DFT results

With DFT (r2SCAN), we obtain for InCuNa$_2$F$_8$ in P$\bar{1}$, #2 an energy separation ΔE to the next valence band of 0.09 eV.
Calculations on $\mathrm{Fe_{Cd}}$ in CdHgTe$_2$ in P$\bar{4}$m2, #115 with r²SCAN+rVV10 with HSE06 band edges yield a zero-phonon line (ZPL) for electron capture at q = +1 of 0.41 eV, a structural relaxation energy after a defect of charge +1 captures an electron of 0.12 eV, an emission peak energy for radiative electron capture in charge state +1 of 0.29 eV and a full width at half maximum of the emission band at 300 K for electron capture at charge +1 of 0.19 eV.
With r²SCAN+rVV10 with HSE06 band edges, we obtain for $\mathrm{O_{Br}}$ in zinc bromide (ZnBr$_2$) in I4$_1$/acd, #142 (on the 16d position, fractional coordinates 0, 0.25, 0.0) a zero-phonon line (ZPL) for electron capture at q = 0 of 2.62 eV, a structural relaxation energy after a defect of charge 0 captures an electron of 0.61 eV, an average phonon energy for electron capture in charge state 0 of 31 meV and an emission peak energy for radiative electron capture in charge state 0 of 2.01 eV.
With DFT (r2SCAN), we obtain for marcasite ruthenium diphosphide a C$_{11}$ of 416 GPa, a C$_{12}$ of 119 GPa, a C$_{13}$ of 131 GPa, a C$_{22}$ of 504 GPa, a C$_{23}$ of 44.6 GPa and a C$_{33}$ of 327 GPa.
With DFT (r2SCAN), we obtain for $\mathrm{Hf_{i}}$ diffusion in indium phosphide (InP) (q=+4) a migration barrier in all three dimensions of 2.47 eV.
Calculations on Y$_6$Ca$_2$BaO$_{12}$ in P$\bar{6}$, #174 with hybrid DFT (HSE06) yield an optical dielectric constant of 3.73, a refractive index n of 1.93, a birefringence magnitude of 0.028, a reflectance in the transparent region below the gap of 0.101 and an electronic polarisability of 34.6 Å³ per formula unit.
Calculations on half-Heusler PdTiSb with DFT (r2SCAN) yield a ħω_p (intraband, unscreened) of 1.34 eV, a lowest plasmon energy of 14.52 eV, a solar absorptivity of the opaque material of 57 %, a luminous transmittance of a 10 nm thick film of 24 % and a mean imaginary dielectric constant ε₂ due to interband transitions at wavelengths of 800 to 2500 nm of 9.8.
Calculations on Sn$_2$Rh$_3$CoSc$_2$ in Fmmm, #69 (uniaxially strained by +3% along [100]) with HSE12s yield a DOS near E$_F$ (about ±0.2 eV) of 0.373 states/eV per atom.
Calculations on PdCa in Cmcm, #63 with DFT (r2SCAN) yield a g(E$_F$) of 0.30 per eV per atom.
With DFT (r2SCAN), we obtain for ScAgCaSe$_3$ in P2$_1$/m, #11 a frequency of the most intense IR-active phonon of 174 cm^-1, an integrated molar absorption coefficient of the strongest IR band of 835 km/mol, a sum of infrared (IR) band intensities of 2281 km/mol and an ω$_{LO}$,max of 272 cm^-1.
Calculations on neutral $\mathrm{Mo_{i}}$ in Mo$_2$W$_2$STe$_7$ in P1, #1 (vs. pure elements, 24 atoms/cell) with SevenNet-0 (machine-learned potential) (remark: doubtful: it includes the strain energy of another functional's geometry) yield a defect formation energy of 2.2 eV.
With r²SCAN+rVV10, we obtain for Ba2BSe4 in P21/m a Ba 5p orbital occupancy per atom of 6.0, an occupied Ba 5p band center relative to the Fermi level of -12.50 eV, a B 2p orbital occupancy per atom of 2.3, a Se 4p orbital occupancy per atom of 4.8 and an occupied Se 4p band center relative to the Fermi level of -2.09 eV.